Calculations on NiSnF4 (C2/c) with r²SCAN+U yield a conventional cell volume of 378.0 Å³ and a number of formula units Z of 4.
With MACE-MPA-0 (machine-learned potential), we obtain for rock salt GaAs a conventional cell volume (8 atoms) of 151.6 Å³.
With optB86b-vdW, we obtain for CsRbV2N4 (F-43m) a unit cell volume (32 atoms) of 574.2 Å³.
Calculations on Ti2AlN (P6_3/mmc) with r2SCAN yield a cell volume V of 104.5 Å³ and a number of atoms in the cell of 8.
With PBEsol, we obtain for Sc2B3N5 (Imm2) a volume of the conventional unit cell of 162.7 Å³, a number of atoms in the cell of 20 and a volume per atom of 8.136 Å³.
With r²SCAN+D4, we obtain for (H2SO4)2(N3S4)(HSO4) (P1) a unit cell volume (Z = 1) of 359.9 Å³.
Calculations on PtNiAlAs (Pmn21) with PBE yield a unit-cell volume (8 atoms) of 121.6 Å³.
Calculations on CsLuO2 (R-3m) with PET-MAD-S 1.6 (machine-learned potential) yield a volume of the unit cell (hexagonal axes, Z = 3) of 211.4 Å³.
With PBEsol, we obtain for Hf4PbC2Se (P-6m2) a conventional cell volume (Z = 1) of 132.1 Å³.
Calculations on Bi2ZrO5 (Pnma) with r2SCAN yield a cell volume V of 427.5 Å³ and a number of formula units Z of 4.
With r2SCAN, we obtain for half-Heusler HfIrBi a volume of the unit cell of 264.2 Å³ and a number of formula units Z of 4.
With GFN1-xTB (tight binding), we obtain for AlAs a conventional cell volume of 173.3 Å³ and a number of atoms in the cell of 8.